First-principles data

graţianite (Bi₂MnS₄), S_Mn⁰ center (site 1 of 2), 28-atom cell; r2SCAN (remark: not the ground state); mean outward NN displacement Δr around the defect 0.206 Å; maximum host-atom displacement 0.919 Å
Cr2FeRhN [P4/mmm], neutral Cr vacancy, 30-atom cell; PBEsol (remark: doubtful); mean outward NN displacement Δr around the defect -0.131 Å; maximum host-atom displacement 0.136 Å
CsHSe [#2], Va_Se⁰ center, 36-atom cell; PBEsol; mean outward NN displacement Δr around the defect -1.589 Å; maximum host-atom displacement 1.594 Å
Pd₈Mn [#139], Va_Pd⁰ center (next to 2 Mn and 10 Pd), 27-atom cell; PBEsol; mean outward NN displacement Δr around the defect -0.038 Å; maximum host-atom displacement 0.064 Å
SnGe6Si [Amm2], neutral Ge-on-Si antisite, 32-atom cell; r2SCAN; mean outward NN displacement Δr around the defect 0.036 Å; maximum host-atom displacement 0.038 Å
PtIrZr₂Si₂ [#31], Pt_Si⁰ center (next to 3 Ir, 1 Pt and 5 Zr), 24-atom cell; r2SCAN (remark: doubtful: the result may have an error that comes from the set-up or the analysis); mean outward NN displacement Δr around the defect 0.044 Å
GaAl5 [P-3m1], neutral Ga-on-Al antisite (site 1 of 3), 24-atom cell; r2SCAN; mean outward NN displacement Δr around the defect 0.006 Å; maximum host-atom displacement 0.012 Å
BaCuSi [P213], neutral Cu-on-Si antisite, 24-atom cell; r2SCAN; mean outward NN displacement Δr around the defect 0.141 Å; maximum host-atom displacement 0.144 Å
TaHf₂S₅Te [#156], Va_S⁰ center (site 4 of 5), 36-atom cell; r2SCAN+D3(BJ); mean outward NN displacement Δr around the defect -0.001 Å; maximum host-atom displacement 0.028 Å
Sn₂Al₄Ca₃ [#157], Va_Al⁰ center (9-fold site), 54-atom cell; r2SCAN; mean outward NN displacement Δr around the defect -0.080 Å; maximum host-atom displacement 0.375 Å
Pd₂Pt₅Nb [#139], Pt_Nb⁰ center, 32-atom cell; r2SCAN; mean outward NN displacement Δr around the defect 0.030 Å; maximum host-atom displacement 0.044 Å